First-principles data

compound, symmetry, case, method, remark, result
manganese boride (Mn2B3), "Cmcm, orthorhombic", "(1 3 1) surface, outermost layer B, subsurface B and MnB", r2SCAN, -, μ_loc (topmost Mn atoms) 3.00 Bohr magnetons
holmium chromium boride (Ho3CrB7), "Cmcm, orthorhombic", "(1 0 0) surface, outermost layer Ho3CrB7, subsurface Ho3CrB7", r2SCAN, 4f moments left out, μ_loc (topmost Cr atoms) 2.60 Bohr magnetons
(1 0 -1) VP2O7 surface, "P2_1, monoclinic", "outermost layer O (out of 3 O), subsurface O, P2O, 2 O (out of 3 O) and O", r2SCAN+U, -, μ_loc (topmost V atoms) 0.80 Bohr magnetons
zinc nickel palladium fluoride (ZnNiPdF6), "P-31c, trigonal", "(10-10) surface, outermost layer a half-occupied layer of Pd2F4, subsurface ZnNiF4", r2SCAN+U, -, μ_loc (topmost Pd atoms) 0.01 Bohr magnetons; μ_loc (topmost Ni atoms) 1.69 Bohr magnetons
(01-12) Gd2CCl surface, "R-3m, rhombohedral", "outermost layer Gd, subsurface CCl", r2SCAN, -, μ_loc (topmost Gd atoms) 7.01 Bohr magnetons
magnesium chromium iridium boride (Mg2CrIr5B2), "P4/mbm, tetragonal", "(1 1 0) surface, outermost layer a half-occupied layer of Cr, subsurface MgIr2", r2SCAN, -, μ_loc (topmost Cr atoms) 3.50 Bohr magnetons
MnNbO4, C2/m, "(010) surface, ending in MnNbO4 over MnNbO4", r2SCAN+U, -, μ_loc (topmost Mn atoms) 3.26 Bohr magnetons
GdZnGa, P63/mmc, "(10-12) surface, ending in ZnGa over 2 Gd", r2SCAN, -, μ_loc (topmost Gd atoms) 7.15 Bohr magnetons